Calculated properties

Compound	Space group	Case	Functional	Remark	Result
Ca4AgIn	P21/m	-	DFT-r2SCAN	-	color coordinate L* 84; a* coordinate in CIELAB color space -1; CIE b* 6; CIELAB chroma 6
LaNi4P2	P42/mnm	-	DFT-r2SCAN	-	absolute value of the nuclear quadrupole coupling constant of nickel 10.7 MHz; frequency of the uppermost Ni NQR line 5.50 MHz; EFG tensor eigenvalue V_zz for P -3.89 ×10²¹ V/m²; η_Q(P) 0.97
K(IF5)2(HF2)	I4/mcm	-	DFT-r2SCAN	-	bulk elastic modulus 20 GPa
HoAu2	I4/mmm	-	r²SCAN+D3	-	ΔE_f -0.96 eV/atom
HoPS	Pnma	-	DFT-r2SCAN	4f levels left out	energy above the convex hull 0.0 meV/atom; ρ_calc 6.45 g/cm3
TaSn	P-3m1	-	DFT-r2SCAN	-	ΔE_f 0.02 eV/atom
β-magnesium molybdate	-	Cr at the Mg position (site 1 of 2), 1/4 substitution	DFT-PBEsol	-	total spin moment m_s of the cell 4 Bohr magnetons; maximum spin magnetic moment on a single atom 2.833 Bohr magnetons
Heusler HfCo2Ga	-	-1% uniaxial strain parallel to [111]	DFT-PBEsol	-	lowest q = 0 optical phonon frequency ν_opt (minus sign if imaginary) 190.8 cm-1